| Formula | Symmetry | Functional | Result |
|---|---|---|---|
| In$_2$Sc$_6$B | Fm$\bar{3}$m, cubic | r²SCAN | states at the Fermi level per eV per atom of its element (Sc 3d) 1.00; states at the Fermi level per eV per atom of its element (In 5s) 0.002; states at the Fermi level per eV per atom of its element (In 5p) 0.10; states at the Fermi level per eV per atom of its element (B 2p) 0.032 |
| Cu$_2$MgY$_2$ | Immm, orthorhombic | r²SCAN | states at the Fermi level per eV per atom of its element (Y 4d) 1.07; states at the Fermi level per eV per atom of its element (Cu 3d) 0.087 |
| Fe$_{10}$ScSi$_2$ | Immm, orthorhombic | r²SCAN | states at the Fermi level per eV per atom of its element (Sc 3d) 0.50; states at the Fermi level per eV per atom of its element (Fe 3d) 0.50; states at the Fermi level per eV per atom of its element (Si 3p) 0.32 |
| cubic Laves phase Ir$_2$U | - | r²SCAN | states at the Fermi level per eV per atom of its element (U 6d) 0.55; states at the Fermi level per eV per atom of its element (U 5f) 2.10; states at the Fermi level per eV per atom of its element (Ir 5d) 0.50 |
| GaAc | Cmcm, orthorhombic | r²SCAN | states at the Fermi level per eV per atom of its element (Ac 6d) 0.64; states at the Fermi level per eV per atom of its element (Ac 5f) 0.058; states at the Fermi level per eV per atom of its element (Ga 4s) 0.022; states at the Fermi level per eV per atom of its element (Ga 4p) 0.25 |
| Sn$_4$In$_3$ZnBa$_2$ | P$\bar{4}$m2, tetragonal | r²SCAN | states at the Fermi level per eV per atom of its element (Ba 5d) 0.17; states at the Fermi level per eV per atom of its element (Zn 3d) 0.003; states at the Fermi level per eV per atom of its element (In 5s) 0.080; states at the Fermi level per eV per atom of its element (In 5p) 0.17; states at the Fermi level per eV per atom of its element (Sn 5s) 0.046; states at the Fermi level per eV per atom of its element (Sn 5p) 0.26 |
| Sr3Au4In2Ga2 | P-3m1 | r²SCAN | states at the Fermi level per eV per atom of its element (Sr 4d) 0.44; states at the Fermi level per eV per atom of its element (Au 5d) 0.093; states at the Fermi level per eV per atom of its element (In 5s) 0.059; states at the Fermi level per eV per atom of its element (In 5p) 0.57; states at the Fermi level per eV per atom of its element (Ga 4s) 0.032; states at the Fermi level per eV per atom of its element (Ga 4p) 1.13 |
| Ag$_3$Pd$_2$ | P2$_1$/m, monoclinic | r²SCAN | states at the Fermi level per eV per atom of its element (Pd 4d) 0.58; states at the Fermi level per eV per atom of its element (Ag 4d) 0.043 |
| LaHfZn2 | P4/mmm | r²SCAN | states at the Fermi level per eV per atom of its element (La 5d) 1.24; states at the Fermi level per eV per atom of its element (La 4f) 0.14; states at the Fermi level per eV per atom of its element (Hf 5d) 0.85; states at the Fermi level per eV per atom of its element (Zn 3d) 0.013 |
| AgPdY$_3$ | P$\bar{1}$, triclinic | r²SCAN | states at the Fermi level per eV per atom of its element (Y 4d) 1.08; states at the Fermi level per eV per atom of its element (Pd 4d) 0.15; states at the Fermi level per eV per atom of its element (Ag 4d) 0.067 |
| Zn$_4$WTa | F$\bar{4}$3m, cubic | r²SCAN | states at the Fermi level per eV per atom of its element (Ta 5d) 0.46; states at the Fermi level per eV per atom of its element (W 5d) 0.68; states at the Fermi level per eV per atom of its element (Zn 3d) 0.016 |
| Ga$_4$RhSr | Cmcm, orthorhombic | r²SCAN | states at the Fermi level per eV per atom of its element (Sr 4d) 0.39; states at the Fermi level per eV per atom of its element (Rh 4d) 0.41; states at the Fermi level per eV per atom of its element (Ga 4s) 0.046; states at the Fermi level per eV per atom of its element (Ga 4p) 0.32 |
| ZnWHf$_2$ | P4/mmm, tetragonal | r²SCAN | states at the Fermi level per eV per atom of its element (Hf 5d) 0.71; states at the Fermi level per eV per atom of its element (W 5d) 0.77; states at the Fermi level per eV per atom of its element (Zn 3d) 0.018 |
| Au$_2$MgSr$_2$ | P4/mbm, tetragonal | r²SCAN | states at the Fermi level per eV per atom of its element (Sr 4d) 0.65; states at the Fermi level per eV per atom of its element (Au 5d) 0.040 |
| Fe$_2$CuBa$_3$O$_9$ | C2/m, monoclinic | r2SCAN+U | states at the Fermi level per eV per atom of its element (Ba 5d) 0.021; states at the Fermi level per eV per atom of its element (Cu 3d) 0.10; states at the Fermi level per eV per atom of its element (Fe 3d) 0.084; states at the Fermi level per eV per atom of its element (O 2p) 0.49 |
| Sc2AlSi2 | P4/mbm | r²SCAN | states at the Fermi level per eV per atom of its element (Sc 3d) 0.47; states at the Fermi level per eV per atom of its element (Al 3p) 0.088; states at the Fermi level per eV per atom of its element (Si 3p) 0.15 |
| Ga$_2$Zn$_{15}$Sc$_2$ | R$\bar{3}$m, rhombohedral | r²SCAN | states at the Fermi level per eV per atom of its element (Sc 3d) 0.77; states at the Fermi level per eV per atom of its element (Zn 3d) 0.006; states at the Fermi level per eV per atom of its element (Ga 4s) 0.041; states at the Fermi level per eV per atom of its element (Ga 4p) 0.19 |
| RhHf$_6$Te$_2$ | P$\bar{6}$2m, hexagonal | r²SCAN | states at the Fermi level per eV per atom of its element (Hf 5d) 0.63; states at the Fermi level per eV per atom of its element (Rh 4d) 0.23; states at the Fermi level per eV per atom of its element (Te 5s) 0.012; states at the Fermi level per eV per atom of its element (Te 5p) 0.039 |
| Y$_3$GeSe$_2$ | Immm, orthorhombic | r²SCAN | states at the Fermi level per eV per atom of its element (Y 4d) 0.44; states at the Fermi level per eV per atom of its element (Ge 4s) 0.003; states at the Fermi level per eV per atom of its element (Ge 4p) 0.11; states at the Fermi level per eV per atom of its element (Se 4p) 0.055 |
| Cu$_4$Y$_3$Ge$_2$ | P$\bar{6}$2m, hexagonal | r²SCAN | states at the Fermi level per eV per atom of its element (Y 4d) 0.69; states at the Fermi level per eV per atom of its element (Cu 3d) 0.13; states at the Fermi level per eV per atom of its element (Ge 4s) 0.011; states at the Fermi level per eV per atom of its element (Ge 4p) 0.29 |
| Au$_3$RuLa$_4$ | Pm, monoclinic | r²SCAN | states at the Fermi level per eV per atom of its element (La 5d) 0.98; states at the Fermi level per eV per atom of its element (La 4f) 0.088; states at the Fermi level per eV per atom of its element (Ru 4d) 0.30; states at the Fermi level per eV per atom of its element (Au 5d) 0.054 |
| In$_4$Sr$_4$Ba$_3$ | Immm, orthorhombic | r²SCAN | states at the Fermi level per eV per atom of its element (Ba 5d) 0.54; states at the Fermi level per eV per atom of its element (Sr 4d) 0.47; states at the Fermi level per eV per atom of its element (In 5s) 0.014; states at the Fermi level per eV per atom of its element (In 5p) 1.18 |
| CuYO$_3$ | P6$_3$cm, hexagonal | r²SCAN | states at the Fermi level per eV per atom of its element (Y 4d) 0.007; states at the Fermi level per eV per atom of its element (Cu 3d) 0.30; states at the Fermi level per eV per atom of its element (O 2p) 0.14 |
| IrRh$_{14}$Mg | P4/mmm, tetragonal | r²SCAN | states at the Fermi level per eV per atom of its element (Rh 4d) 1.08; states at the Fermi level per eV per atom of its element (Ir 5d) 0.90 |
| La$_3$Se$_2$S | Immm, orthorhombic | r2SCAN+rVV10 | states at the Fermi level per eV per atom of its element (La 5d) 0.83; states at the Fermi level per eV per atom of its element (La 4f) 0.21; states at the Fermi level per eV per atom of its element (Se 4p) 0.065; states at the Fermi level per eV per atom of its element (S 3p) 0.061 |
| MoCr2Ir5 | Fmm2 | r²SCAN | states at the Fermi level per eV per atom of its element (Mo 4d) 0.54; states at the Fermi level per eV per atom of its element (Cr 3d) 0.60; states at the Fermi level per eV per atom of its element (Ir 5d) 0.44 |
| Al$_5$Rh$_2$ | P6$_3$/mmc, hexagonal | r²SCAN | states at the Fermi level per eV per atom of its element (Rh 4d) 0.084; states at the Fermi level per eV per atom of its element (Al 3p) 0.066 |
| Ca3Cu2Ga4 | C2/m | r²SCAN | states at the Fermi level per eV per atom of its element (Ca 3d) 0.34; states at the Fermi level per eV per atom of its element (Cu 3d) 0.11; states at the Fermi level per eV per atom of its element (Ga 4s) 0.026; states at the Fermi level per eV per atom of its element (Ga 4p) 0.53 |
| InFe$_2$Y | Pmma, orthorhombic | r²SCAN | states at the Fermi level per eV per atom of its element (Y 4d) 0.63; states at the Fermi level per eV per atom of its element (Fe 3d) 0.60; states at the Fermi level per eV per atom of its element (In 5s) 0.035; states at the Fermi level per eV per atom of its element (In 5p) 0.34 |
| In$_3$ZnSc$_4$ | P4/mmm, tetragonal | r²SCAN | states at the Fermi level per eV per atom of its element (Sc 3d) 0.69; states at the Fermi level per eV per atom of its element (Zn 3d) 0.008; states at the Fermi level per eV per atom of its element (In 5s) 0.023; states at the Fermi level per eV per atom of its element (In 5p) 0.15 |
| GaPdSr | Pnma, orthorhombic | r²SCAN | states at the Fermi level per eV per atom of its element (Sr 4d) 0.46; states at the Fermi level per eV per atom of its element (Pd 4d) 0.23; states at the Fermi level per eV per atom of its element (Ga 4s) 0.035; states at the Fermi level per eV per atom of its element (Ga 4p) 0.91 |
| In$_3$Ir$_2$Sc$_3$ | P$\bar{6}$2m, hexagonal | r²SCAN | states at the Fermi level per eV per atom of its element (Sc 3d) 0.59; states at the Fermi level per eV per atom of its element (Ir 5d) 0.41; states at the Fermi level per eV per atom of its element (In 5s) 0.029; states at the Fermi level per eV per atom of its element (In 5p) 0.51 |